Calculated properties

Rh<sub>2</sub>MgSc<sub>2</sub> (Immm) by r²SCAN -> interband imaginary permittivity ε″ at 0.5 eV 36, interband imaginary permittivity ε″ at 0.75 eV 49, interband imaginary permittivity ε″ at 1 eV 30, interband imaginary permittivity ε″ at 1.25 eV 16, interband imaginary permittivity ε″ at 1.5 eV 15, interband imaginary permittivity ε″ at 2 eV 19
ZnMgSr<sub>2</sub>N (P4/mmm) by PET-MAD-S 1.6 (machine-learned potential) -> V/N 24 Å^3/atom